DFT results

C<sub>17</sub>H<sub>14</sub>N<sub>4</sub>S (P2<sub>1</sub>, no. 4); r²SCAN+rVV10 shifted to the HSE06 gap; direct absorption onset at α = 1 μm⁻¹: 3.00 eV; computed absorption threshold measured from the band-gap energy: 0.19 eV; direct absorption onset at α = 10 μm⁻¹: 3.08 eV; direct absorption coefficient at 589 nm: 0.00 per μm; maximum theoretical PV efficiency for a 0.5-micrometer-thick absorber (direct absorption only): 4.9 %
La5Zn3 (P4/mmm); DFT-r2SCAN; volume per atom: 29.3 Å3/atom
(0 1 0) Al4 Ga1 Sb5 surface (Imm2, no. 44); band alignment in G0W0 (on r²SCAN's bands); surface ionisation potential of the most stable crystal face from one-shot GW: 5.61 eV; surface electron affinity χ at the G_0W_0 level: 3.83 eV
Cr1 Mo1 O6 Si1 (P4<sub>2</sub>nm, no. 102); r²SCAN+U; conduction-band effective mass parallel to the ab plane: 1.7 m_e; effective mass of electrons along the crystallographic c axis: 36 m_e
Nb3 Pt1 Ta6 (P2<sub>1</sub>/m, no. 11); DFT-r2SCAN; volume per atom: 17.7 Å3/atom
Dy3 Er1 Na4 Se8 (R-3m, no. 166); DFT-HSE06 (remark: 4f levels left out); computed energy gap: 2.61 eV
Bi1 Hf2 P1 (P6<sub>3</sub>/mmc, no. 194); DFT-r2SCAN; wavelength at the reflectance minimum: 440 nm; reflectance at the dip: 42 %
Ag2 Ba1 Mg1 O8 V2 (P-3, no. 147), vacancy on the Ag sublattice (v<sub>Ag</sub>), host decomposition products as atomic reservoirs; r²SCAN with HSE06 band edges (remark: further charges may be stable); defect formation energy with E<sub>F</sub> halfway between the VBM and CBM: -0.07 eV
Ba2SrO3 (Immm); r²SCAN shifted to the HSE06 gap; direct absorption onset at α = 1 μm⁻¹: 3.83 eV; computed absorption threshold measured from the band-gap energy: 0.29 eV; direct absorption onset at α = 10 μm⁻¹: 4.94 eV; direct absorption coefficient at 589 nm: 0.00 per μm; maximum theoretical PV efficiency for a 0.5-micrometer-thick absorber (direct absorption only): 0.3 %
Ti1 W7 (P-4m2, no. 115), Ag incorporated on the Ti sublattice (AgTi), 1/4 substitution; HSE12s; near-Fermi-level density of states (DOS, window half-width ≈ 0.4 eV): 0.513 states/eV per atom
La3Rh2Ag2Ge4 (Immm); DFT-r2SCAN; average interband ε₂ between 800 and 2500 nm: 25
Al2 Ca3 P4 (C2/c, no. 15), C incorporated on the P sublattice (CP), 8f position, fractional coordinates 0.16, 0.09, 0.94, synthesis conditions most favouring the defect; r²SCAN with HSE06 band edges; defect formation energy with E<sub>F</sub> halfway between the VBM and CBM: 1.48 eV